Q: What does r2SCAN+rVV10 give for C9H10BrNO [Cc]?
A: The N NQCC (absolute value) is 3.99 MHz, the position of the highest-frequency peak in the nitrogen NQR spectrum is 3.23 MHz, the main component Vzz of the EFG tensor at Br is 73.7 ×10²¹ V/m², the electric field gradient asymmetry η at the bromine nucleus is 0.11, the Br NQCC (absolute value) is 550 MHz and the position of the highest-frequency peak in the bromine NQR spectrum is 276 MHz.

Task: estimate the DFT (r2SCAN) result for ZrVSi [I4/mmm].
Answer: V NQCC (absolute value) 1.09 MHz, position of the highest-frequency peak in the vanadium NQR spectrum 0.219 MHz, main component Vzz of the EFG tensor at Si -0.17 ×10²¹ V/m² and electric field gradient asymmetry η at the silicon nucleus 0.00

Q: What does DFT (r2SCAN) give for CuAl2-type dimanganese boride?
A: The B NQCC (absolute value) is 0.899 MHz and the position of the highest-frequency peak in the boron NQR spectrum is 0.460 MHz.

Q: What does DFT (r2SCAN) give for BaMgIn2Ga2 [P-3m1]?
A: The Mg NQCC (absolute value) is 0.586 MHz, the position of the highest-frequency peak in the magnesium NQR spectrum is 0.176 MHz, the main component Vzz of the EFG tensor at In is 5.21 ×10²¹ V/m², the electric field gradient asymmetry η at the indium nucleus is 0.00, the In NQCC (absolute value) is 97.3 MHz and the position of the highest-frequency peak in the indium NQR spectrum is 16.2 MHz.

Task: estimate the r2SCAN+U+rVV10 result for Na2MnCl5 [Cmcm].
Answer: Mn NQCC (absolute value) 3.12 MHz and position of the highest-frequency peak in the manganese NQR spectrum 0.934 MHz

Task: estimate the DFT (r2SCAN) result for GdO(OH) (gadolinium oxyhydroxide) [P21/m].
Answer: H NQCC (absolute value) 0.313 MHz and position of the highest-frequency peak in the hydrogen NQR spectrum 0.235 MHz

Task: estimate the r2SCAN+U result for CaMoF5 [P21/c].
Answer: Mo NQCC (absolute value) 4.12 MHz and position of the highest-frequency peak in the molybdenum NQR spectrum 1.23 MHz

Task: estimate the DFT (r2SCAN) result for VCrC [P21212].
Answer: Cr NQCC (absolute value) 13.5 MHz and position of the highest-frequency peak in the chromium NQR spectrum 7.12 MHz

Task: estimate the r2SCAN+rVV10 result for CsLiThBr6 [P-31c].
Answer: Li NQCC (absolute value) 0.012 MHz, position of the highest-frequency peak in the lithium NQR spectrum 0.006 MHz, main component Vzz of the EFG tensor at Th 0.46 ×10²¹ V/m², electric field gradient asymmetry η at the thorium nucleus 0.00, Th NQCC (absolute value) 34.3 MHz and position of the highest-frequency peak in the thorium NQR spectrum 10.3 MHz

Task: estimate the DFT (r2SCAN) result for LaAu4Ga4 [P42/nmc].
Answer: Ga NQCC (absolute value) 9.40 MHz and position of the highest-frequency peak in the gallium NQR spectrum 4.78 MHz

Task: estimate the DFT (r2SCAN) result for HfTi5In2 [I4/mmm].
Answer: In NQCC (absolute value) 152 MHz and position of the highest-frequency peak in the indium NQR spectrum 25.4 MHz

Q: What does r2SCAN+U give for CuPtO2 [Pmna]?
A: The O NQCC (absolute value) is 2.57 MHz and the position of the highest-frequency peak in the oxygen NQR spectrum is 0.726 MHz.

Q: What does DFT (r2SCAN) give for La4ZnGaN [Cmcm]?
A: The Ga NQCC (absolute value) is 16.6 MHz, the position of the highest-frequency peak in the gallium NQR spectrum is 8.31 MHz, the main component Vzz of the EFG tensor at N is 1.49 ×10²¹ V/m², the electric field gradient asymmetry η at the nitrogen nucleus is 0.00, the N NQCC (absolute value) is 0.738 MHz and the position of the highest-frequency peak in the nitrogen NQR spectrum is 0.554 MHz.

Q: What does DFT (r2SCAN) give for ZnNi(CN)4 (zinc tetracyanonickelate) [P42/mcm]?
A: The N NQCC (absolute value) is 2.22 MHz and the position of the highest-frequency peak in the nitrogen NQR spectrum is 1.86 MHz.

Task: estimate the r2SCAN+U+rVV10 result for MgMnCl6 [C2].
Answer: Mn NQCC (absolute value) 3.77 MHz and position of the highest-frequency peak in the manganese NQR spectrum 1.12 MHz

Task: estimate the r2SCAN+U result for CaCrNpO6 [P-31c].
Answer: Cr NQCC (absolute value) 0.112 MHz, position of the highest-frequency peak in the chromium NQR spectrum 0.056 MHz, main component Vzz of the EFG tensor at O -3.65 ×10²¹ V/m², electric field gradient asymmetry η at the oxygen nucleus 0.86, O NQCC (absolute value) 2.26 MHz and position of the highest-frequency peak in the oxygen NQR spectrum 0.611 MHz

Task: estimate the r2SCAN+rVV10 result for K3Bi2ScTe6 [C2/m].
Answer: Sc NQCC (absolute value) 1.81 MHz and position of the highest-frequency peak in the scandium NQR spectrum 0.377 MHz

Q: What does DFT (r2SCAN) give for Ta3Ru4Zn [P4/mmm]?
A: The Zn NQCC (absolute value) is 0.725 MHz and the position of the highest-frequency peak in the zinc NQR spectrum is 0.217 MHz.

Task: estimate the DFT (r2SCAN) result for LiNiPa2S5 [Cmc21].
Answer: Ni NQCC (absolute value) 5.42 MHz and position of the highest-frequency peak in the nickel NQR spectrum 2.88 MHz

Q: What does DFT (r2SCAN) give for Na2SrV4O12 [P4/nbm]?
A: The Sr NQCC (absolute value) is 29.9 MHz, the position of the highest-frequency peak in the strontium NQR spectrum is 4.98 MHz, the main component Vzz of the EFG tensor at V is -4.96 ×10²¹ V/m², the electric field gradient asymmetry η at the vanadium nucleus is 0.31, the V NQCC (absolute value) is 6.23 MHz and the position of the highest-frequency peak in the vanadium NQR spectrum is 1.32 MHz.

Q: What does DFT (r2SCAN) give for Ca2Pt3As [R-3m]?
A: The As NQCC (absolute value) is 75.6 MHz and the position of the highest-frequency peak in the arsenic NQR spectrum is 37.8 MHz.

Task: estimate the DFT (r2SCAN) result for CoRuSe4 [P21/c].
Answer: Ru NQCC (absolute value) 45.2 MHz and position of the highest-frequency peak in the ruthenium NQR spectrum 12.8 MHz

Task: estimate the DFT (r2SCAN) result for RbGd(SO4)2·H2O [P21/c].
Answer: Gd NQCC (absolute value) 124 MHz and position of the highest-frequency peak in the gadolinium NQR spectrum 69.5 MHz

Task: estimate the r2SCAN+rVV10 result for CuAlCl4 (copper(I) tetrachloroaluminate) [Pna21].
Answer: Al NQCC (absolute value) 0.531 MHz and position of the highest-frequency peak in the aluminum NQR spectrum 0.141 MHz

Q: What does r2SCAN+rVV10 give for C10H8ClN [Pca21]?
A: The Cl NQCC (absolute value) is 69.6 MHz and the position of the highest-frequency peak in the chlorine NQR spectrum is 34.9 MHz.

Task: estimate the r2SCAN+rVV10 result for KAuCl2 [R-3m].
Answer: Cl NQCC (absolute value) 33.0 MHz and position of the highest-frequency peak in the chlorine NQR spectrum 16.5 MHz

Q: What does DFT (r2SCAN) give for HfVCr [Imma]?
A: The V NQCC (absolute value) is 0.897 MHz, the position of the highest-frequency peak in the vanadium NQR spectrum is 0.179 MHz, the main component Vzz of the EFG tensor at Cr is -0.33 ×10²¹ V/m², the electric field gradient asymmetry η at the chromium nucleus is 0.85, the Cr NQCC (absolute value) is 1.18 MHz and the position of the highest-frequency peak in the chromium NQR spectrum is 0.657 MHz.

Task: estimate the DFT (r2SCAN) result for Zr2Mn2In [Cmmm].
Answer: Mn NQCC (absolute value) 28.1 MHz, position of the highest-frequency peak in the manganese NQR spectrum 7.53 MHz, main component Vzz of the EFG tensor at In 12.6 ×10²¹ V/m², electric field gradient asymmetry η at the indium nucleus 0.24, In NQCC (absolute value) 235 MHz and position of the highest-frequency peak in the indium NQR spectrum 38.9 MHz

Task: estimate the DFT (r2SCAN) result for Cs2MgU3O12 [R-3m].
Answer: Mg NQCC (absolute value) 2.35 MHz and position of the highest-frequency peak in the magnesium NQR spectrum 0.705 MHz

Q: What does DFT (r2SCAN) give for ScMg2In5 [I4/mmm]?
A: The Mg NQCC (absolute value) is 3.80 MHz and the position of the highest-frequency peak in the magnesium NQR spectrum is 1.09 MHz.

Q: What does r2SCAN+U give for Mn5V2O8(OH)4 [C2/m]?
A: The H NQCC (absolute value) is 0.286 MHz and the position of the highest-frequency peak in the hydrogen NQR spectrum is 0.215 MHz.

Task: estimate the DFT (r2SCAN) result for Ti2V2C3 [C2/m].
Answer: V NQCC (absolute value) 7.27 MHz and position of the highest-frequency peak in the vanadium NQR spectrum 1.52 MHz